DFT results

compound & space group & functional & remark & net moment [μB per formula unit] \\
\hline
Sr$_{2}$NiAlO$_{5}$ & Ima2, No. 46 & DFT-r2SCAN & another spin order may be lower & 1.00 \\
Cs$_{3}$Rb$_{4}$Na$_{2}$As$_{3}$ & P$\bar{3}$m1, No. 164 & r2SCAN+rVV10 & - & 0.00 \\
La$_{11}$AgAl$_{6}$B$_{60}$ & Pmm2, No. 25 & DFT-r2SCAN & - & 0.00 \\
Fe$_{6}$Si$_{5}$ & C2/m, No. 12 & DFT-r2SCAN & - & 10.77 \\
CoNiCu$_{2}$ & P4mm, No. 99 & DFT-PBE & another spin order may be lower & 2.11 \\
CrNbF6 & I4/mmm & DFT-r2SCAN & - & 0.00 \\
Cr$_{2}$VO$_{5}$ & P2/c, No. 13 & r2SCAN+U & - & 0.00 \\
Na$_{3}$Ti$_{4}$F$_{18}$ & R$\bar{3}$, No. 148 & DFT-r2SCAN & the magnetic order is undecided & 1.0 \\
PrRe$_{4}$Si$_{2}$ & Pnnm, No. 58 & DFT-PBE & 4f moments left out & 0.00 \\
Co$_{3}$V$_{4}$O$_{6}$F$_{6}$ & C2, No. 5 & PBE+U & another spin order may be lower & 3.00 \\
Be2ZrO4 & Pba2 & DFT-r2SCAN & - & 0.00 \\
ScNbMnFe & P4$_{2}$/mmc, No. 131 & LDA (VWN) & - & 0.00 \\
wurtzite GaAs & P63mc & r2SCAN+rVV10 & - & 0.00 \\
La$_{3}$AsO$_{4}$(AsO$_{4}$)(N$_{3}$) & P1, No. 1 & r2SCAN+rVV10 & - & 0.00 \\
Fe9O10 & P-1 & DFT-HSE06 & - & 0.00 \\
orthorhombic Sc$_{2}$W$_{3}$O$_{12}$ & - & r2SCANh & - & 0.00 \\
Zr5As2Te4 & C2/m & DFT-r2SCAN & the magnetic order is undecided & 0.46 \\
Hf$_{6}$CoBi$_{2}$ & P$\bar{6}$2m, No. 189 & DFT-r2SCAN & - & 0.00 \\
Cd2MoSiO6 & Fm-3m & DFT (LDA) & another spin order may be lower & 0.98 \\
Rb$_{2}$K$_{2}$IrO$_{4}$ & C2/m, No. 12 & DFT-r2SCAN & - & 0.00 \\
Nb$_{2}$WSe$_{2}$S$_{4}$ & Cm, No. 8 & optB86b-vdW & - & 0.00 \\
Fe$_{2}$Ni$_{2}$Ir & C2/m, No. 12 & DFT-r2SCAN & - & 8.58 \\
NiO$_{8}$ICl & R3, No. 146 & rVV10 & another spin order may be lower & 2.00 \\
Cu2Mn3F10 & P1 & r2SCAN+U & - & 13.00 \\
Sr$_{2}$Rh$_{2}$O$_{7}$ & Fd$\bar{3}$m, No. 227 & DFT-r2SCAN & - & 4.00 \\
BaFeSO & P2$_{1}$/m, No. 11 & r2SCAN+rVV10 & - & 0.00 \\
FrRbMnF$_{5}$ & Pmmm, No. 47 & DFT-HSE06 & - & 0.00 \\
Ta$_{6}$PdAl & Pm$\bar{3}$, No. 200 & r2SCAN+rVV10 & - & 0.00 \\
ZrCl$_{4}$ & Pca2$_{1}$, No. 29 & r2SCAN+rVV10 & - & 0.00 \\
YAgS$_{2}$ & R3m, No. 160 & r2SCAN+rVV10 & - & 0.00 \\
Er3Ni2Ga2Si2 & Amm2 & DFT-r2SCAN & 4f moments left out & 0.00 \\
WMoIr2Co4 & Amm2 & DFT-HSE06 & another spin order may be lower & 6.43 \\